First-principles data

Calculations on rhombohedral As2LiSSc3Te (R3m) with r2SCAN yield a unit cell volume (hexagonal axes) of 506.9 Å³ and a number of atoms in the cell of 24. Calculations on monoclinic Ge2O16Si4SnZr (Cm) with PBEsol yield a unit cell volume of 448.9 Å³, a number of formula units Z of 2 and a volume per atom of 9.352 Å³. Calculations on GaAlBP3 (Cm) with SevenNet-0 (machine-learned potential) yield a unit cell volume (Z = 2) of 209.0 Å³ and a volume per atom of 17.42 Å³. Calculations on tetragonal AlHfInTi (P4mm) with HSE06 yield a unit cell volume of 75.07 Å³ and a number of formula units Z of 1.